At the r2SCAN+D3(BJ) level, Zr2S2SeTe (space group P3m1) shows a lowest optical phonon at the zone centre (negative if imaginary) of 26.18 cm⁻¹.
According to DFT (r2SCAN), Y2InAl2 (space group P4/mbm) has a permittivity at 633 nm (ε1) of 0.76 and a permittivity at 633 nm (ε2) of 22.
According to r2SCAN+U+rVV10, CsKFeBr4 (space group P-1) has an energy above hull of 34 meV/atom and a density of 3.77 g/cm³.
At the DFT (r2SCAN) level, Hf2V4Si3C3 (space group C2/c) shows a field gradient Vzz (Hf) of -5.85 ×10²¹ V/m², a field gradient's asymmetry (Hf) of 0.61, a quadrupole coupling size (Hf) of 477 MHz and a highest NQR line (Hf) of 98.1 MHz.
According to DFT (r2SCAN), rhombohedral Cu2Cr3AsS8 (space group R-3m, no. 166) has a site moments (Cu) of -0.12 μB and a site moments (Cr) of 2.66 μB.
At the r2SCAN+rVV10 level, the Sb(0001) (R-3m)/CaZnF4(001) (I41/a) interface shows a shortest distance across of 3.09 Å and an interface dipole of -0.02 eV.
According to DFT (r2SCAN), rhombohedral Ca2Rh3Pd (space group R-3m, no. 166) (remark: without LO-TO splitting) has a top optical phonon of 260 cm-1.
According to DFT (LDA), a (10-10)-oriented surface of hexagonal GaAl2As3 (space group P63mc, no. 186) (3.5 Å film) has a surface electron affinity of 3.7 eV.
According to r2SCAN+rVV10, monoclinic Na2YNpTe4 (space group P2/m, no. 10) has an electrons per atom (filled shells, Te 5p) of 4.8 and a band centre from the valence band top (filled shells, Te 5p) of -2.24 eV.
According to PBEsol+DMFT at 600 K, paramagnetic, tetragonal Cu2SiO4 (space group I41/amd, no. 141) (double counting: following, bands: pbesol, kelvin: 600) has a paramagnet's largest lasting local moment along one axis by DMFT of 0.87 μB and a largest instantaneous local moment along one axis by DMFT of 0.94 μB.
According to HSE06 with spin–orbit coupling, conduction electrons in rhombohedral LiHF2 (space group R-3m, no. 166) has a highest power factor over relaxation time (300 K) of 3.6 ×10¹⁰ W/(m K² s), a highest power factor over relaxation time (600 K) of 10 ×10¹⁰ W/(m K² s) and a highest power factor over relaxation time (900 K) of 18 ×10¹⁰ W/(m K² s).
At the r2SCAN+rVV10 level, monoclinic C12H18N4O2 (space group C2/c, no. 15) shows an electron mass (at 4° from c) of 2.6 m_e, an electron mass (along b) of 4.8 m_e and an electron mass (at 4° from the normal to the bc plane) of 7.2 m_e.
According to vdW-DF2, K-site Ca (Ca_{K}) (site 1 of 2) in rhombohedral ordered KTa0.75Nb0.25O3 (space group R-3m, no. 166) (1 in 8) (remark: doubtful: it includes the strain energy of another functional's geometry) has a substitution energy of -1.7 eV.
According to PBEsol+DMFT, a (100)-oriented surface of CuAl2-type FeGe2 (11.6 Å film) has a largest lasting moment of a d shell in the paramagnet of 0.999 μB, a largest instantaneous moment of a d shell of 1.946 μB and a mass enhancement of the quasiparticles of 2.511.
At the r2SCAN with HSE06 band edges level, Se-site F (F_{Se}) in monoclinic ordered CuInSe0.5S1.5 (space group C2, no. 5) (in the growth that favours it most) (remark: further charges may be stable) shows a formation energy with Fermi level in mid gap of 0.89 eV.
At the r2SCAN+rVV10 level, orthorhombic Ba2GaBi3 (space group Pmm2, no. 25) shows an interband ε2 (0.5 eV) of 21, an interband ε2 (0.75 eV) of 24, an interband ε2 (1 eV) of 19, an interband ε2 (1.25 eV) of 18, an interband ε2 (1.5 eV) of 17 and an interband ε2 (2 eV) of 15.
According to DFT (r2SCAN), cubic CaPt4Ge12 (space group Im-3, no. 204) has an interband ε2 (3 eV) of 19 and an interband ε2 (5 eV) of 7.8.
At the DFT (r2SCAN) level, tetragonal Sc5Cu3 (space group P4/mmm, no. 123) shows a Curie Weiss temperature of 24 K.
At the r2SCAN+rVV10 level, monoclinic SrPbO2 (space group P21/m, no. 11) shows an energy of formation of -2.1 eV/atom.
At the r2SCAN+U level, monoclinic La3PuO6Cl3 (space group P21, no. 4) shows a net moment of 0.2 μB/atom.
According to DFT (r2SCAN), trigonal ZnHg2SeTe2 (space group P3m1, no. 156) has a volume of 31 Å³/atom.
At the DFT (r2SCAN) level, trigonal Na2BaPtH8 (space group P-3m1, no. 164) shows an energy above hull of 33 meV/atom, a cohesive energy of 2.83 eV/atom, a density of 4.09 g/cm³ and a formation energy with spin-orbit coupling of -0.455 eV/atom.
At the DFT (r2SCAN) level, CrB-type MoB (at 300 K) shows a frequency below which heat is carried in 100 nm grains (50%) of 157 cm-1 and a frequency below which heat is carried in 100 nm grains (90%) of 208 cm-1.
According to DFT (r2SCAN), monoclinic Pd7Au5 (space group C2/m, no. 12) has a plasma frequency of 4.63 eV, a rms Fermi velocity of 3.53 ×10⁵ m/s, a resistivity times mean free path of 10.7 ×10⁻¹⁶ Ω m², a lowest plasma frequency of 3.62 eV, a highest plasma frequency of 5.36 eV and a resistivity times mean free path along best axis of 7.22 ×10⁻¹⁶ Ω m².
At the hybrid DFT (HSE06) level, interstitial V in Zn4V2O9 (space group P21) (remark: further charges may be stable) shows a transition level above valence band (+4/+3) of 1.40 eV, a transition level below conduction band (+4/+3) of 2.59 eV, a transition level above valence band (+3/+1) of 2.12 eV and a transition level below conduction band (+3/+1) of 1.87 eV.
At the r2SCAN+rVV10 level, amorphous Al2O3-La2O3-HfO2 (molar ratio 70.1:16.8:13.1) (remark: a learned potential made the glass; this method failed its lab check; its conductivities tend to be low) shows a Allen-Feldman thermal conductivity (600 K) of 1.25 W/(m K).
At the DFT (r2SCAN) level, rhombohedral MgAg4As2 (space group R-3m, no. 166) shows an elastic constant (C11) of 108 GPa, an elastic constant (C12) of 98.8 GPa, an elastic constant (C13) of 56.1 GPa, an elastic constant (C33) of 82.1 GPa, an elastic constant (C44) of 9.0 GPa and an elastic constant (C14) of 5.8 GPa.
At the r2SCAN+rVV10 level, Fr2Cd2Te2S (space group C2/m) shows a field gradient Vzz (S) of 13.6 ×10²¹ V/m², a field gradient's asymmetry (S) of 0.10, a quadrupole coupling size (S) of 22.8 MHz and a highest NQR line (S) of 11.4 MHz.
According to r2SCAN+rVV10, amorphous Si89Ca11 oxynitride with 52% N (remark: a learned potential made the glass) has a harmonic heat capacity (500 K) of 0.944 J/(g K) and a harmonic heat capacity (600 K) of 1.01 J/(g K).
According to WC, Zn substituting for Al in B2 NiAl (space group Pm-3m) (25% Zn) has a density of states within about 0.4 eV of the Fermi level of 0.495 states/eV per atom.
According to GW (G0W0 from r2SCAN), monoclinic In3Al4SbAs6 (space group Cm, no. 8) has a theoretical band gap of 1.3 eV.
At the r2SCAN+rVV10 level, monoclinic KTl2OsCl8 (space group P2/m, no. 10) shows an energy above hull of 91 meV/atom, a cohesive energy of 3.17 eV/atom, a density of 4.43 g/cm³ and a formation energy with spin-orbit coupling of -1.084 eV/atom.